DFT results

[r²SCAN] Zr3Ru4Zn (No. 166) (remark: metallic, and in good metals electrons carry most of the heat): K/μ = 2.38, longitudinal wave velocity = 5.63 km/s, shear wave velocity = 2.92 km/s, mean sound velocity vm = 3.27 km/s, characteristic Debye temperature Θ = 384 K, minimal lattice thermal conductivity (k_min) = 0.99 W/(m K)
[r²SCAN] Y6Si2C (No. 14) (remark: metallic, and in good metals electrons carry most of the heat): K/μ = 1.68, longitudinal wave velocity = 5.07 km/s, shear wave velocity = 2.92 km/s, mean sound velocity vm = 3.24 km/s, characteristic Debye temperature Θ = 329 K, minimal lattice thermal conductivity (k_min) = 0.71 W/(m K)